Formula  Space group  Theory  Result
α-cristobalite SiO2  P41212  LAK  unit cell volume 167.7 Å³; number of formula units Z 4; volume per atom 13.97 Å³
tetragonal AgLaF4  P4/mmm  PBEsol+D3(BJ)  volume of the unit cell (Z = 1) 92.00 Å³
orthorhombic Ir3Co2  Cmmm  BEEF-vdW  volume of the unit cell 133.2 Å³; number of formula units Z 2
rhombohedral Zn2GeHfO6  R3  AM05  unit-cell volume (hexagonal axes, Z = 3) 319.9 Å³; volume per atom 10.66 Å³
Ga4P3N  Cm  SevenNet-l3i5 (machine-learned potential)  unit cell volume 295.3 Å³; number of atoms in the cell 16
tetragonal Y2PdMn3Al4  P-4m2  r²SCAN  cell volume 190.3 Å³; number of formula units Z 1
orthorhombic NaSrMn2F7  Imma  PBE+U  cell volume (Z = 4) 657.4 Å³
orthorhombic Cs2Na2HfTe4  C222  rev-vdW-DF2  unit-cell volume (18 atoms) 775.4 Å³
tetragonal ScAg2O4  I4_1/a  r²SCAN  cell volume V (28 atoms) 323.7 Å³
trigonal SnGe  P3m1  GGA-PBEsol  unit cell volume 172.9 Å³; number of atoms in the cell 6
monoclinic Na3TaSe3S  Cm  r²SCAN  unit cell volume (Z = 2) 496.3 Å³; volume per atom 31.02 Å³
Mn6CdGaC2  P4/mmm  SevenNet-0 (machine-learned potential)  cell volume (10 atoms) 118.5 Å³; volume per atom 11.85 Å³
orthorhombic NbV3Mo2Si4  Amm2  HISS  unit cell volume 271.3 Å³; number of atoms in the cell 20; volume per atom 13.56 Å³
orthorhombic Ba2SiO4  -  rigid-ion Morse (force field)  unit cell volume 462.1 Å³; number of atoms in the cell 28
tetragonal CsIn4Se3  P4/mmm  LDA  volume of the unit cell (Z = 1) 253.4 Å³; volume per atom 31.68 Å³
orthorhombic GaAlNSb  Pmm2  PET-MAD-S 1.6 (machine-learned potential)  unit cell volume (Z = 1) 72.98 Å³